Calculated properties

crystal & space group & case & method & remark & result \\
\hline
K$_{2}$O$_{8}$P$_{2}$U & P$\bar{3}$, #147 & - & r²SCAN+U & - & distance to the convex hull 0.0 meV/atom; ρ 3.80 g cm⁻³ \\
ordered ZnTe$_{0.25}$Se$_{0.75}$ & R3m, #160 & - & r²SCAN+rVV10 & - & shear modulus 28.4 GPa; Young's modulus E 74.0 GPa; Poisson's coefficient ν 0.30; ρ 5.46 g cm⁻³; hydrostatic bulk modulus 62.9 GPa; A$_{U}$ 0.81 \\
ordered Ca$_{2}$CdSb$_{0.5}$As$_{0.5}$Bi & Cm, #8 & - & GW (G0W0@r²SCAN) & - & computed band gap E$_{g}$ 1.0 eV \\
Cu2ZnSiSe2S2 & C2 & at 600 K & r²SCAN & - & 3rd-order/2nd-order force ratio in percent for thermal displacements with classical statistics 29; 4ph percentage of the scattering rate of heat-carrying modes 21; off-diagonal contribution to lattice thermal conductivity in percent 6 \\
Br$_{6}$Cu$_{2}$Mo & C2/m, #12 & - & r²SCAN+U+rVV10 & - & cell volume per atom 26 Å³/atom \\
Ag3Ni3TeO8 & C2/m & - & r²SCAN & - & E$_{form}$ -0.9 eV per atom \\
TiZn2Ge & P4/mmm & - & HSE & - & lowest zone-centre optic mode frequency (negative when imaginary) 142.5 cm⁻¹ \\
BaHgNaSb & F$\bar{4}$3m, #216 & - & r²SCAN & doubtful: two programs disagree under PBEsol & ρ 6.142 g cm⁻³ \\